r²SCAN+rVV10 with HSE06 band edges predicts that the SnSb$_{2}$Te$_{4}$(0001) (R$\bar{3}$m)/copper aluminum ditelluride (110) (I$\bar{4}$2d) heterojunction has a valence band discontinuity ΔE$_{v}$ (positive if higher in SnSb$_{2}$Te$_{4}$) of 0.0740 eV and a conduction band discontinuity ΔE$_{c}$ (positive if higher in SnSb$_{2}$Te$_{4}$) of -1.82 eV.

r²SCAN+U gives SrCo(PO4)2 (P-1) a mean Bader effective charge Q$_{B}$ of Sr of 1.73 e, a mean Bader effective charge Q$_{B}$ of Co of 1.77 e, a mean Bader effective charge Q$_{B}$ of P of 3.86 e and a mean Bader effective charge Q$_{B}$ of O of -1.40 e.

the study of doping limits (r²SCAN, against HSE06's band edges) gives AgCu$_{2}$PS$_{4}$ (Pmn2$_{1}$, No. 31) an n-type Fermi-level limit below E$_{C}$ of 1.47 eV, a VBM-referenced Fermi energy at the hole-doping limit of -0.97 eV and a doping limit (lesser of n-type and p-type) of -0.97 eV.

r²SCAN+U+rVV10 predicts that Cs$_{2}$MgCrBr$_{6}$ (C2/m, No. 12) has a V$_{zz}$ at the Cr nucleus of -7.71 ×10²¹ V/m², an electric field gradient asymmetry η at the chromium nucleus of 0.01, a Cr quadrupolar coupling magnitude of 28.0 MHz and a highest-frequency Cr NQR line of 14.0 MHz.

r2SCAN predicts that Y$_{2}$Mg$_{3}$Cu$_{2}$ (C2/m, No. 12) has a NN Cu–Cu separation of 2.49 Å, a first-neighbor distance r(Mg–Cu) of 2.73 Å and a first-neighbor distance r(Y–Cu) of 2.95 Å.

r2SCAN gives CuIn$_{2}$S$_{4}$ (I$\bar{4}$, No. 82) a relative change in magnetic moment per unit volumetric strain, (dM/M)/(dV/V) of 6.83 and a bulk modulus of elasticity of 35.3 GPa.

r²SCAN+rVV10 gives dimolybdenum carbide (101) (Pbcn) on a RbHoO$_{2}$(0001) (R$\bar{3}$m) substrate (remark: this method failed a lab check: work of separation) an interfacial work of separation of 0.43 J/m^2.

r²SCAN+U gives the (001) facet of Y$_{2}$NiAlO$_{6}$ (P2$_{1}$/c, No. 14) (terminated by half a plane of O, with Y$_{2}$O$_{2}$ beneath, from the bulk band edges) an E$_{vac}$ − E$_{CBM}$ of 5.5 eV.

r2SCAN predicts that VIr$_{3}$ (P6$_{3}$/mmc, No. 194) has a DOS near E$_{F}$ (about ±0.2 eV) of 0.373 states/eV per atom.

LDA gives CoAl$_{3}$ (P6$_{3}$/mmc, No. 194) a DOS near E$_{F}$ (about ±0.2 eV) of 0.197 states/eV per atom.

r2SCAN predicts that Ti$_{10}$O$_{13}$N$_{3}$ (Cmcm, No. 63) (remark: the magnetic order is undecided) has a magnetic moment of 0.0 μB per atom.

r2SCAN predicts that Na$_{6}$HgCl$_{8}$ (Fm$\bar{3}$m, No. 225) has a bulk modulus B$_{0}$ of 23 GPa.

r2SCAN predicts that SrCaB$_{5}$O$_{9}$Cl·H$_{2}$O (P1, No. 1) (remark: without LO-TO splitting) has an ω$_{max}$(Γ) of 3490 cm^-1.

r2SCAN predicts that La$_{3}$Pt$_{4}$ (R$\bar{3}$, No. 148) has a N(E$_{F}$) with SOC of 0.50 per eV per atom and a cohesive energy with SOC of 5.77 eV per atom.

rMS-RPBEl gives a neutral Zr-on-Ta antisite (site 3 of 5) in Zr3Ta5C8 (Cm) (48-atom cell, from the pure elements) (remark: doubtful: it includes the strain energy of another functional's geometry) a defect formation energy of -0.7 eV.

PBEsol predicts that F$_{\mathrm{O}}$ (site 3 of 6) in α-CuI$_{2}$O$_{6}$ (1 in 24) has a net spin magnetization integrated over the cell of 3 μ_B and a largest atomic spin magnetic moment of 0.532 μ_B.

HSE06 predicts that Cs2CaZn2Se2S2 (C2/m) has a bulk modulus B$_{0}$ of 26 GPa.

r2SCAN gives the (100) surface of Mg2CuZn (Cmcm) (remark: on (100), C next to Mg, H to Cu and Mg) a r2SCAN activation energy for CH$_{4}$ dissociation from the gas phase of 1.592 eV, a r2SCAN final-state (FS) energy of CH$_{4}$ split into neighbouring adsorbates of 0.66 eV and a TS energy for CH$_{4}$ bond scission calculated with the r2SCAN meta-GGA of 1.59 eV.

r²SCAN+rVV10 gives K$_{3}$Na$_{2}$InBr$_{6}$ (C2/m, No. 12) a 3p orbital population per K atom (occupied states) of 6.0, a mean energy of the filled potassium 3p states measured from the valence band edge of -13.07 eV, a 5s orbital population per In atom (occupied states) of 1.9, a mean energy of the filled indium 5s states measured from the valence band edge of -2.25 eV, a 5p orbital population per In atom (occupied states) of 0.9 and a 4p orbital population per Br atom (occupied states) of 5.7.

r2SCAN gives Ba(XeF$_{2}$)$_{5}$(AsF$_{6}$)$_{2}$ (Fmmm, No. 69) a band gap pressure coefficient of -113 meV/GPa, a computed band-gap deformation potential dE_g/d ln V of 2.01 eV, a computed volume deformation potential of the minimum direct band gap of 2.83 eV and a bulk modulus of elasticity of 17.8 GPa.

HSE06 + SOC gives hole carriers in ordered Mg$_{0.5}$Hg$_{0.25}$Cd$_{0.25}$S (I$\bar{4}$2m, No. 121) a S (600 K, doping 1e+18 cm⁻³) of 702 μV K⁻¹, a S (600 K, doping 1e+19 cm⁻³) of 504 μV K⁻¹, a S (600 K, doping 1e+20 cm⁻³) of 311 μV K⁻¹ and a S (600 K, doping 1e+21 cm⁻³) of 147 μV K⁻¹.

r2SCAN predicts that BaPdInGa (R3m) has a bulk resistivity times mean free path along the axis where the product is largest of 20.3 ×10⁻¹⁶ Ω m².

LDA predicts that HfTa$_{3}$Nb$_{2}$C$_{3}$ (P3m1, No. 156) has a volume of 14 A^3/atom.

r2SCAN predicts that bixbyite thulium oxide has a wavenumber of the highest-lying longitudinal polar phonon of 622 cm^-1.